Computed values

Within r2SCAN+rVV10, C10H8CaO11Zn (space group P2/c, monoclinic) is found to have an average Ca Bader charge of 1.70 e, an average Zn Bader charge of 1.37 e, an average H Bader charge of 0.49 e, an average C Bader charge of 0.69 e and an average O Bader charge of -1.26 e.

Ag3ScCl6 (space group R-3, rhombohedral) was studied in r²SCAN, where its average Ag Bader charge equals 0.65 e, its average Sc Bader charge equals 2.01 e and its average Cl Bader charge equals -0.66 e.

Within r²SCAN, SmMo2SbO9 (space group C2/c, monoclinic) is found to have an average Sm Bader charge of 2.35 e, an average Mo Bader charge of 2.75 e, an average Sb Bader charge of 2.02 e and an average O Bader charge of -1.10 e.

RuPt (space group P4/nmm, tetragonal) was studied in r²SCAN, where its average Ru Bader charge equals 0.22 e and its average Pt Bader charge equals -0.22 e.

Within r²SCAN, Li2CdZnF6 (space group R3) is found to have an average Li Bader charge of 0.92 e, an average Cd Bader charge of 1.50 e, an average Zn Bader charge of 1.51 e and an average F Bader charge of -0.81 e.

Ba2PdAg2 (space group C2/m, monoclinic) was studied in r²SCAN, where its average Ba Bader charge equals 1.22 e, its average Pd Bader charge equals -0.97 e and its average Ag Bader charge equals -0.74 e.

YbAlB4 (space group Cmmm, orthorhombic) was studied in r²SCAN, where its average Yb Bader charge equals 1.48 e, its average Al Bader charge equals 2.24 e and its average B Bader charge equals -0.93 e.

Within r2SCAN+rVV10, Zn3PCl3 (space group Pm, monoclinic) is found to have an average Zn Bader charge of 0.91 e, an average P Bader charge of -0.87 e and an average Cl Bader charge of -0.63 e.

Ba3Ag2Zn2P4 (space group P-3m1, trigonal) was studied in r2SCAN+rVV10, where its average Ba Bader charge equals 1.33 e, its average Ag Bader charge equals -0.17 e, its average Zn Bader charge equals 0.61 e and its average P Bader charge equals -1.21 e.

Within r²SCAN, Cu2MnHfS4 (space group I-42m, tetragonal) is found to have an average Cu Bader charge of 0.55 e, an average Mn Bader charge of 1.22 e, an average Hf Bader charge of 2.11 e and an average S Bader charge of -1.11 e.

SrBi2O6 (space group P-31m) was studied in r²SCAN, where its average Sr Bader charge equals 1.71 e, its average Bi Bader charge equals 2.59 e and its average O Bader charge equals -1.15 e.

La2HfPt4Ge3 (space group P-4m2) was studied in r²SCAN, where its average La Bader charge equals 1.61 e, its average Hf Bader charge equals 1.61 e, its average Pt Bader charge equals -1.30 e and its average Ge Bader charge equals 0.12 e.

CrN (space group Immm) was studied in r²SCAN, where its average Cr Bader charge equals 1.61 e and its average N Bader charge equals -1.61 e.

Within r²SCAN, BiRe2O6 (space group C2/c, monoclinic) is found to have an average Bi Bader charge of 1.98 e, an average Re Bader charge of 2.37 e and an average O Bader charge of -1.12 e.

Within r2SCAN+rVV10, Ba6IrPd (space group C2/m) is found to have an average Ba Bader charge of 0.63 e, an average Ir Bader charge of -2.10 e and an average Pd Bader charge of -1.67 e.

Within r²SCAN, GdScS3 (space group Pnma, orthorhombic) is found to have an average Gd Bader charge of 1.97 e, an average Sc Bader charge of 1.87 e and an average S Bader charge of -1.28 e.